DFT results

La₃BiMn₈O₂₀ (Pm) by r2SCAN+U shifted to the HSE06 gap → refractive index at long wavelengths 2.33, electronic permittivity 5.41, refractive index at 589 nm 2.45, birefringence at long wavelengths 0.157, birefringence at 589 nm 0.178, Abbe number 13
strontium magnesium disilicate (Sr₂MgSi₂O₇) (P2₁/c) by r2SCAN shifted to the HSE06 gap → refractive index at long wavelengths 1.64, electronic permittivity 2.69, refractive index at 589 nm 1.65, birefringence at long wavelengths 0.015, birefringence at 589 nm 0.015, Abbe number 68
GaGeBr5 (Cc) by r2SCAN+rVV10 shifted to the HSE06 gap → refractive index at long wavelengths 2.03, electronic permittivity 4.11, refractive index at 589 nm 2.12, birefringence at long wavelengths 0.066, birefringence at 589 nm 0.102, Abbe number 13
Pb₃SnBr₆Cl₂ (C2/m) by r2SCAN shifted to the HSE06 gap + spin-orbit coupling → refractive index at long wavelengths 2.26, electronic permittivity 5.11, refractive index at 589 nm 2.47, birefringence at long wavelengths 0.111, birefringence at 589 nm 0.167, onset of direct absorption at 1 per μm 2.41 eV
SrAuF₆ (P-1) by r2SCAN shifted to the HSE06 gap → refractive index at long wavelengths 1.86, electronic permittivity 3.46, refractive index at 589 nm 2.02, birefringence at long wavelengths 0.295, birefringence at 589 nm 0.583, onset of direct absorption at 1 per μm 2.61 eV
Cs₂HfW₃O₁₂ (C2) by r2SCAN shifted to the HSE06 gap → refractive index at long wavelengths 2.04, electronic permittivity 4.15, refractive index at 589 nm 2.10, birefringence at long wavelengths 0.091, birefringence at 589 nm 0.102, Abbe number 25
MgMnSe₂ (P-4m2) by r2SCAN+rVV10 shifted to the HSE06 gap → refractive index at long wavelengths 2.23, electronic permittivity 4.98, refractive index at 589 nm 2.35, birefringence at long wavelengths 0.033, birefringence at 589 nm 0.048, Abbe number 14
Na2BSO4F3 (P-1) by r2SCAN shifted to the HSE06 gap → refractive index at long wavelengths 1.46, electronic permittivity 2.12, refractive index at 589 nm 1.46, birefringence at long wavelengths 0.011, birefringence at 589 nm 0.011, Abbe number 100
Rb₂GaSb₂ (Pnma) by r2SCAN+rVV10 shifted to the HSE06 gap → refractive index at long wavelengths 2.75, electronic permittivity 7.56, refractive index at 589 nm 3.33, birefringence at long wavelengths 0.886, birefringence at 589 nm 1.660, onset of direct absorption at 1 per μm 1.55 eV
MoO3 (R3c) by r2SCAN shifted to the HSE06 gap → refractive index at long wavelengths 2.34, electronic permittivity 5.49, refractive index at 589 nm 2.46, birefringence at long wavelengths 0.310, birefringence at 589 nm 0.356, Abbe number 16; vs lab value: MoO3 (Pnma): refractive index 2.3, electronic permittivity 5.31
Ca₂InGaF₈ (P2/m) by r2SCAN shifted to the HSE06 gap → refractive index at long wavelengths 1.62, electronic permittivity 2.61, refractive index at 589 nm 1.66, birefringence at long wavelengths 0.064, birefringence at 589 nm 0.101, Abbe number 18
Na₂Mn(SO₄)₂ (C2/c) by r2SCAN+U shifted to the HSE06 gap → refractive index at long wavelengths 1.59, electronic permittivity 2.53, refractive index at 589 nm 1.60, birefringence at long wavelengths 0.010, birefringence at 589 nm 0.011, Abbe number 74
CsMnInCl6 (P312) by r2SCAN+U+rVV10 shifted to the HSE06 gap → refractive index at long wavelengths 1.67, electronic permittivity 2.80, refractive index at 589 nm 1.70, birefringence at long wavelengths 0.006, birefringence at 589 nm 0.008, Abbe number 39
Na₈Cu₅O₁₀ (Cm) by r2SCAN shifted to the HSE06 gap → refractive index at long wavelengths 2.17, electronic permittivity 4.69, birefringence at long wavelengths 0.997, birefringence at 589 nm 1.174, onset of direct absorption at 1 per μm 1.84 eV
TbPS (Pnma) by r2SCAN shifted to the HSE06 gap → refractive index at long wavelengths 3.21, electronic permittivity 10.3, refractive index at 589 nm 3.59, birefringence at long wavelengths 0.329, birefringence at 589 nm 0.663, onset of direct absorption at 1 per μm 1.51 eV
Ca2PbCl6 (P-31m) by r2SCAN+rVV10 shifted to the HSE06 gap → refractive index at long wavelengths 1.80, electronic permittivity 3.25, refractive index at 589 nm 1.84, birefringence at long wavelengths 0.028, birefringence at 589 nm 0.030, Abbe number 29
FeOSe (P2₁/c) by r2SCAN shifted to the HSE06 gap → refractive index at long wavelengths 3.68, electronic permittivity 13.6, refractive index at 589 nm 4.12, birefringence at long wavelengths 0.622, birefringence at 589 nm 1.329, onset of direct absorption at 1 per μm 1.23 eV
YInSe₃ (R3m) by r2SCAN+rVV10 shifted to the HSE06 gap → refractive index at long wavelengths 2.63, electronic permittivity 6.91, refractive index at 589 nm 2.90, birefringence at long wavelengths 0.098, birefringence at 589 nm 0.194, onset of direct absorption at 1 per μm 1.66 eV
Zn₃P₂S₈ (P-3m1) by r2SCAN shifted to the HSE06 gap → refractive index at long wavelengths 2.31, electronic permittivity 5.32, refractive index at 589 nm 2.41, birefringence at long wavelengths 0.188, birefringence at 589 nm 0.227, Abbe number 18
Ba₂CaBi₂ (P-3m1) by r2SCAN shifted to the HSE06 gap + spin-orbit coupling → refractive index at long wavelengths 3.46, electronic permittivity 12.0, refractive index at 589 nm 3.54, birefringence at long wavelengths 0.065, birefringence at 589 nm 0.041, onset of direct absorption at 1 per μm 0.71 eV
Hg₃UTe₂Br₆ (C2/m) by r2SCAN+U shifted to the HSE06 gap → refractive index at long wavelengths 2.29, electronic permittivity 5.26, refractive index at 589 nm 2.48, birefringence at long wavelengths 0.410, birefringence at 589 nm 0.535, onset of direct absorption at 1 per μm 2.84 eV
Nd₃BeCrS₇ (P6₃) by r2SCAN shifted to the HSE06 gap → refractive index at long wavelengths 2.62, electronic permittivity 6.85, refractive index at 589 nm 2.92, birefringence at long wavelengths 0.042, birefringence at 589 nm 0.109, onset of direct absorption at 1 per μm 2.18 eV
Li₃Cr₂TiSe₆ (C2/m) by r2SCAN shifted to the HSE06 gap → refractive index at long wavelengths 2.88, electronic permittivity 8.31, refractive index at 589 nm 3.04, birefringence at long wavelengths 0.400, birefringence at 589 nm 0.662, onset of direct absorption at 1 per μm 1.56 eV
C₉H₁₄BrNO (Cc) by r2SCAN+rVV10 shifted to the HSE06 gap → refractive index at long wavelengths 1.72, electronic permittivity 2.96, refractive index at 589 nm 1.75, birefringence at long wavelengths 0.134, birefringence at 589 nm 0.158, Abbe number 34